Calculated properties

rhombohedral Mg3Cd2SSe4 (#160) | MACE-MPA-0 (machine-learned potential) | shear modulus (Hill average) 16.31 GPa | Young's modulus (Hill average) 43.73 GPa | elastic constant C11 73.61 GPa | elastic constant C12 35.50 GPa | elastic constant C13 29.25 GPa | elastic constant C33 75.73 GPa
monoclinic InScSe2O6F2 (#6) | SevenNet-0 (machine-learned potential) (remark: doubtful: the cell is unstable against strain in DFT) | shear modulus (Hill average) 20.81 GPa | Young's modulus (Hill average) 56.68 GPa | Poisson's ratio (Hill average) 0.361 | longitudinal speed of sound in a polycrystal 4.837 km/s | transverse speed of sound in a polycrystal 2.252 km/s | elastic Debye temperature 304.6 K
trigonal Hg2Cd2SSe3 (#156) | MACE-MPA-0 (machine-learned potential) | shear modulus (Hill average) 13.16 GPa | Young's modulus (Hill average) 35.63 GPa | elastic constant C11 58.15 GPa | elastic constant C12 34.11 GPa | elastic constant C13 27.59 GPa | elastic constant C33 71.94 GPa
monoclinic Au2KCs3AsP (#6) | PET-MAD-S 1.6 (machine-learned potential) | shear modulus (Hill average) 7.24 GPa | Young's modulus (Hill average) 19.29 GPa | highest zone-centre vibration of the computed cell 284.3 cm⁻¹ | Poisson's ratio (Hill average) 0.332 | longitudinal speed of sound in a polycrystal 2.260 km/s | transverse speed of sound in a polycrystal 1.133 km/s
orthorhombic Al4NP3 (#38) | DFT-PBEsol | shear modulus (Hill average) 49.61 GPa | Young's modulus (Hill average) 127.2 GPa | Poisson's ratio (Hill average) 0.283 | Vickers hardness (empirical estimate) 7.490 GPa | longitudinal speed of sound in a polycrystal 8.018 km/s | transverse speed of sound in a polycrystal 4.413 km/s
tetragonal SnPb4S5 (#87) | PET-OMat-S (machine-learned potential) | shear modulus (Hill average) 26.42 GPa | Young's modulus (Hill average) 67.81 GPa | elastic constant C11 110.9 GPa | elastic constant C12 29.67 GPa | elastic constant C13 15.67 GPa | elastic constant C33 125.0 GPa
trigonal Zn2MgPd9 (#164) | PET-MAD-S 1.6 (machine-learned potential) | shear modulus (Hill average) 39.38 GPa | Young's modulus (Hill average) 108.0 GPa | highest zone-centre vibration of the computed cell 265.5 cm⁻¹ | energy of mixing from Pd3Zn and Pd3Mg in the Pm-3m structure 5.348 meV/atom | Poisson's ratio (Hill average) 0.371 | longitudinal speed of sound in a polycrystal 4.281 km/s
TiNi5Cu10 (Cmmm) | EAM (force field) | shear modulus (Hill average) 56.49 GPa | Young's modulus (Hill average) 146.1 GPa | Poisson's ratio (Hill average) 0.293 | longitudinal speed of sound in a polycrystal 4.736 km/s | transverse speed of sound in a polycrystal 2.562 km/s | elastic Debye temperature 374.1 K
rhombohedral Cu3RuLa2 (#166) | SevenNet-0 (machine-learned potential) | shear modulus (Hill average) 17.21 GPa | Young's modulus (Hill average) 48.75 GPa | elastic constant C11 120.3 GPa | elastic constant C12 101.9 GPa | elastic constant C13 72.81 GPa | elastic constant C33 138.4 GPa
trigonal InZnRbCl6 (#149) | DFT-PBEsol | shear modulus (Hill average) 7.94 GPa | Young's modulus (Hill average) 20.97 GPa | elastic constant C11 40.77 GPa | elastic constant C12 19.24 GPa | elastic constant C13 13.02 GPa
MnFeCo3Pd3 (P4mm) | MACE-MPA-0 (machine-learned potential) | shear modulus (Hill average) 65.70 GPa | Young's modulus (Hill average) 173.2 GPa | elastic constant C11 203.3 GPa | elastic constant C12 123.4 GPa | elastic constant C13 140.1 GPa | elastic constant C33 215.4 GPa
Sr2Ca2Zn2BiAs3 (Cm) | PET-OMat-S (machine-learned potential) | shear modulus (Hill average) 26.33 GPa | Young's modulus (Hill average) 64.80 GPa | highest zone-centre vibration of the computed cell 239.2 cm⁻¹ | energy of mixing from SrCaZnAs2 and SrCaZnBi2 in the Cmc21 structure 13.61 meV/atom | Poisson's ratio (Hill average) 0.230 | longitudinal speed of sound in a polycrystal 3.873 km/s
hexagonal Sn5AlMn6Zr (#187) | DFT (r2SCAN) (remark: doubtful) | shear modulus (Hill average) 52.40 GPa | Young's modulus (Hill average) 126.6 GPa | elastic constant C11 127.5 GPa | elastic constant C12 34.65 GPa | elastic constant C13 39.70 GPa | elastic constant C33 176.3 GPa
tetragonal SnPb4S3Se2 (#139) | MACE-MPA-0 (machine-learned potential) | shear modulus (Hill average) 22.44 GPa | Young's modulus (Hill average) 58.05 GPa | elastic constant C11 75.91 GPa | elastic constant C12 47.06 GPa | elastic constant C13 17.66 GPa | elastic constant C33 104.8 GPa
cubic RbCsTe (#216) | DFT-PBEsol | shear modulus (Hill average) 4.72 GPa | Young's modulus (Hill average) 12.51 GPa | energy relative to the P4/nmm structure 6.01 meV/atom | Poisson's ratio (Hill average) 0.326 | longitudinal speed of sound in a polycrystal 2.261 km/s
rhombohedral Bi3Tl4Na4Cs4Sb (#160) | PET-MAD-S 1.6 (machine-learned potential) | shear modulus (Hill average) 7.15 GPa | Young's modulus (Hill average) 18.28 GPa | elastic constant C11 27.93 GPa | elastic constant C12 16.24 GPa | elastic constant C13 5.35 GPa | elastic constant C33 20.03 GPa
rhombohedral ordered In0.2Al0.8P (#160) | PET-OMat-S (machine-learned potential) | shear modulus (Hill average) 43.43 GPa | Young's modulus (Hill average) 109.7 GPa | elastic constant C11 141.8 GPa | elastic constant C12 48.26 GPa | elastic constant C13 39.71 GPa | elastic constant C33 155.5 GPa
tetragonal Zr3As (#82) | PET-OMat-S (machine-learned potential) | shear modulus (Hill average) 60.45 GPa | Young's modulus (Hill average) 154.2 GPa | elastic constant C11 197.8 GPa | elastic constant C12 78.99 GPa | elastic constant C13 68.55 GPa | elastic constant C33 202.1 GPa
trigonal TiSi4TaC6 (#156) | PET-OMAD-S (machine-learned potential) | shear modulus (Hill average) 96.87 GPa | Young's modulus (Hill average) 249.6 GPa | elastic constant C11 375.4 GPa | elastic constant C12 108.2 GPa | elastic constant C13 100.2 GPa | elastic constant C33 400.4 GPa
tetragonal InZn2Y3 (#123) | SevenNet-0 (machine-learned potential) | shear modulus (Hill average) 16.96 GPa | Young's modulus (Hill average) 46.65 GPa | elastic constant C11 83.65 GPa | elastic constant C12 49.90 GPa | elastic constant C13 53.94 GPa | elastic constant C33 77.10 GPa
hexagonal ZnAl5Ag12 (#189) | MACE-MPA-0 (machine-learned potential) | shear modulus (Hill average) 32.14 GPa | Young's modulus (Hill average) 85.91 GPa | elastic constant C11 139.0 GPa | elastic constant C12 70.11 GPa | elastic constant C13 60.97 GPa | elastic constant C33 128.1 GPa
rhombohedral yttrium oxide iodide (#166) | PET-OMAD-S+D3(BJ) (machine-learned potential) | shear modulus (Hill average) 24.51 GPa | Young's modulus (Hill average) 63.06 GPa | elastic constant C11 118.4 GPa | elastic constant C12 47.96 GPa | elastic constant C13 18.62 GPa | elastic constant C33 65.54 GPa
FeCo6Pt7 (C2/m) | EAM (force field) | shear modulus (Hill average) 64.83 GPa | Young's modulus (Hill average) 178.0 GPa | Poisson's ratio (Hill average) 0.373 | longitudinal speed of sound in a polycrystal 4.417 km/s | transverse speed of sound in a polycrystal 1.991 km/s | elastic Debye temperature 285.2 K
trigonal In6NiMgSr2 (#164) | SevenNet-0 (machine-learned potential) | shear modulus (Hill average) 11.44 GPa | Young's modulus (Hill average) 31.29 GPa | elastic constant C11 61.08 GPa | elastic constant C12 35.80 GPa | elastic constant C13 30.52 GPa | elastic constant C33 44.69 GPa
rhombohedral zinc silicon nitride (#160) | PET-OMat-S (machine-learned potential) | shear modulus (Hill average) 91.02 GPa | Young's modulus (Hill average) 229.8 GPa | elastic constant C11 303.8 GPa | elastic constant C12 100.0 GPa | elastic constant C13 76.91 GPa | elastic constant C33 336.4 GPa
hexagonal Al2CaAs2 (#194), at the lattice parameters of CaTl2As2 | DFT (r2SCAN) | shear modulus (Hill average) 28.04 GPa | Young's modulus (Hill average) 60.10 GPa | elastic constant C11 63.23 GPa | elastic constant C12 4.82 GPa | elastic constant C13 1.50 GPa
ilmenite cadmium metastannate (#148) | DFT-PBEsol | shear modulus (Hill average) 45.39 GPa | Young's modulus (Hill average) 123.2 GPa | elastic constant C11 259.4 GPa | elastic constant C12 137.9 GPa | elastic constant C13 95.05 GPa
trigonal Ti2TaSi2C5 (#156) | MACE-MPA-0 (machine-learned potential) | shear modulus (Hill average) 60.53 GPa | Young's modulus (Hill average) 161.3 GPa | elastic constant C11 256.2 GPa | elastic constant C12 117.9 GPa | elastic constant C13 109.7 GPa | elastic constant C33 253.4 GPa
AlNbO4 (Cmmm) | MACE-MPA-0+D3(BJ) (machine-learned potential) | shear modulus (Hill average) 101.9 GPa | Young's modulus (Hill average) 263.2 GPa | Poisson's ratio (Hill average) 0.291 | longitudinal speed of sound in a polycrystal 8.454 km/s | transverse speed of sound in a polycrystal 4.588 km/s | elastic Debye temperature 695.8 K
tetragonal magnesium antimonate (#113) | DFT-PBEsol | shear modulus (Hill average) 79.05 GPa | Young's modulus (Hill average) 203.6 GPa | elastic constant C11 213.7 GPa | elastic constant C12 147.1 GPa | elastic constant C13 106.0 GPa | elastic constant C33 296.1 GPa
orthorhombic NiSr2O3 (#71) | PET-OMat-S (machine-learned potential) | shear modulus (Hill average) 59.44 GPa | Young's modulus (Hill average) 146.3 GPa | Poisson's ratio (Hill average) 0.231 | longitudinal speed of sound in a polycrystal 5.644 km/s | transverse speed of sound in a polycrystal 3.341 km/s | elastic Debye temperature 450.2 K
FeZn6 (Fm-3m) | MACE-MPA-0 (machine-learned potential) | shear modulus (Hill average) 39.54 GPa | Young's modulus (Hill average) 103.4 GPa | elastic constant C11 120.4 GPa | elastic constant C12 74.49 GPa | elastic constant C44 56.87 GPa | Poisson's ratio (Hill average) 0.308